chalcopyrite CdGeAs2 (space group I-42d), Cu substituting for Ge, 1 in 8 by DFT-LDA (remark: doubtful: it includes the strain energy of another functional's geometry) => energy of substitution 1.35 eV
Ba3Zn4Ga2 (space group C2/m), Cd_Zn center (next to 2 Ga and 1 Zn), site fraction 1/12 by r²SCAN (remark: doubtful: it includes the strain energy of another functional's geometry) => energy of substitution -0.09 eV
IrNi (space group R-3m), Au substituting for Ni, 1 in 16 by mBEEF (remark: doubtful: it includes the strain energy of another functional's geometry) => energy of substitution 1.05 eV
La6IrCo (space group R-3), Ru_Co center, site fraction 1/4 by MACE-MPA-0 (machine-learned potential) => energy of substitution -0.60 eV
Sc8Se3S4 (space group C2/m), N_S center (site 3 of 3), site fraction 1/8 by GAM (remark: doubtful: it includes the strain energy of another functional's geometry) => energy of substitution 0.70 eV
BeZn7Te8 (space group Amm2), Al_Zn center (site 1 of 4), site fraction 1/14 by r²SCAN => energy of substitution 1.55 eV
MgScNiCu (space group F-43m), Zr_Sc center, site fraction 1/8 by r2SCAN+rVV10 => energy of substitution 0.04 eV
Au6Sn2Bi (space group C2/c), Sb_Bi center, site fraction 1/4 by MACE-MPA-0 (machine-learned potential) => energy of substitution 0.10 eV
NaAg2Cl3 (space group I4/mmm), Se substituting for Cl (next to 5 Ag and 1 Na), 1 in 15 by SCAN (remark: doubtful: it includes the strain energy of another functional's geometry) => energy of substitution 1.74 eV
clinopyroxene MgGeO3 (space group C2/c), Sc substituting for Mg (site 2 of 2), 1 in 8 by DFT-LDA (remark: doubtful: it includes the strain energy of another functional's geometry) => energy of substitution -0.68 eV
K5CuSb2 (space group R-3m), Ag_Cu center, site fraction 1/4 by SevenNet-0 (machine-learned potential) => energy of substitution -0.32 eV
KN2O2SF5 (space group P21/m), Cl_S center, site fraction 1/4 by PET-OMat-S+D3(BJ) (machine-learned potential) (remark: doubtful: it relaxed to a cell whose proportions differ from the given one's by over 8%) => energy of substitution 6.53 eV
ScNi2Ag (space group P4/mmm), Ti substituting for Sc, 1 in 8 by GGA-PBEsol => energy of substitution 0.84 eV
Na3Ca3AlP4 (space group P63mc), Se_P center (4-fold site), site fraction 1/16 by HSE (remark: doubtful: it includes the strain energy of another functional's geometry) => energy of substitution -0.17 eV
In2S3 (space group R-3c), Br substituting for S, 1 in 18 by SCAN+rVV10 (remark: doubtful: it includes the strain energy of another functional's geometry) => energy of substitution 0.41 eV
In8P5Sb3 (space group P1), Te substituting for Sb (site 1 of 3), 1 in 6 by HSE (remark: doubtful: it includes the strain energy of another functional's geometry) => energy of substitution 0.13 eV
PdTe2 (space group P-3m1), Ag substituting for Pd, 1 in 9 by PET-OMat-S (machine-learned potential) => energy of substitution 1.13 eV
Pd2Bi (space group P-62m), Ag_Pd center (13-fold site), site fraction 1/18 by MACE-MPA-0 (machine-learned potential) => energy of substitution 0.46 eV
GaSiTe4 (space group I-4), Ge_Ga center, site fraction 1/8 by HSE (remark: doubtful: the cells may differ in a second way, such as a distortion that only some of them made, so their differences needn't come from the stated change) => energy of substitution 0.24 eV
Ir3Si (space group I4/mcm), In_Ir center (13-fold site), site fraction 1/24 by optB86b-vdW (remark: doubtful: it includes the strain energy of another functional's geometry) => energy of substitution 1.25 eV
β-MoB2 (space group R-3m), Mg substituting for Mo, 1 in 8 by r²SCAN => energy of substitution 1.53 eV
Nb3Al2C (space group P4132), P substituting for C, 1 in 4 by HSE (remark: doubtful: it includes the strain energy of another functional's geometry) => energy of substitution 0.21 eV
MgTiIrGa (space group F-43m), Nb_Ti center, site fraction 1/16 by GGA-PBEsol => energy of substitution 1.40 eV
Ti3VSi8 (space group C2), Bi_Si center (site 5 of 6), site fraction 1/24 by rev-vdW-DF2 (remark: doubtful: it includes the strain energy of another functional's geometry) => energy of substitution 3.31 eV
lead tetraborate (space group Pmn21), Ga_Pb center, site fraction 1/4 by r2SCAN+rVV10 => energy of substitution 1.71 eV
LaMnIn5 (space group P4/mmm), Hg substituting for In (12-fold site), 1 in 20 by r²SCAN (remark: doubtful) => energy of substitution 0.10 eV
Ni5Cu3In4 (space group P2/m), Ge_In center (next to 3 Cu and 7 Ni), site fraction 1/8 by r2SCAN-L => energy of substitution -0.56 eV
Ti5Pt3Ni2Ge5 (space group C2), P substituting for Ge (site 1 of 3), 1 in 10 by GGA-PBEsol => energy of substitution 0.09 eV
Ba2Sn3S8 (space group C2/m), Se_S center (site 2 of 3), site fraction 1/16 by GGA-PBEsol => energy of substitution 0.18 eV
K2H6PbO6 (space group R-3), Se_O center, site fraction 1/24 by GGA-PBEsol (remark: doubtful: the cell isn't fully relaxed) => energy of substitution 2.73 eV
V2W2CN3 (space group Fmm2), O_N center (next to 4 V and 2 W), site fraction 1/9 by optPBE-vdW (remark: doubtful: it includes the strain energy of another functional's geometry) => energy of substitution -0.75 eV
Ga5AlAsSb5 (space group Pm), Ge substituting for Ga (site 5 of 5), 1 in 20 by r²SCAN (remark: doubtful) => energy of substitution 1.10 eV